Calculated properties

Compound  Space group  Theory  Result
rhombohedral Al5In2P4As3  R3m  PET-MAD-S 1.6 (machine-learned potential)  volume of the conventional unit cell (hexagonal axes, 42 atoms) 964.7 Å³
orthorhombic yttrium telluride (Y2Te5)  Cmcm  r2SCAN+rVV10  unit-cell volume 830.5 Å³; number of atoms in the cell 28
BN  F-43m  r2SCANh  volume of the unit cell 46.72 Å³; number of atoms in the cell 8; volume per atom 5.840 Å³
rhombohedral K3B6O10Br  R3m  BLYP  cell volume V (hexagonal axes) 838.8 Å³; number of atoms in the cell 60
orthorhombic lithium magnesium platinum arsenide (LiMg3Pt2As)  Cmme  r2SCAN  unit cell volume 489.4 Å³; number of atoms in the cell 28
orthorhombic strontium magnesium tin selenide (SrMgSnSe4)  Fdd2  PBE  volume of the conventional unit cell (Z = 32) 6684 Å³
monoclinic indium tin antimonide (InSn2Sb3)  Cm  PBEsol  cell volume V 818.9 Å³; number of atoms in the cell 24; volume per atom 34.12 Å³
tetragonal intermetallic RhAu8  I4/mmm  r2SCAN  unit cell volume (18 atoms) 308.2 Å³; volume per atom 17.12 Å³
rhombohedral Ge2Bi4Se3Te5  R3m  r2SCAN+rVV10  unit cell volume (hexagonal axes) 1226 Å³; number of formula units Z 3; volume per atom 29.19 Å³
orthorhombic lithium lanthanum lead silicide (LiLaPbSi)  Cmcm  r2SCAN  unit-cell volume 372.2 Å³; number of atoms in the cell 16; volume per atom 23.26 Å³
MnNi2P  Fm-3m  PBEsol  cell volume 175.9 Å³; number of atoms in the cell 16; volume per atom 10.99 Å³
rhombohedral thallium indium vanadium oxide (TlInV2O6)  R3  PBE  unit-cell volume (hexagonal axes) 743.9 Å³; number of atoms in the cell 30; volume per atom 24.80 Å³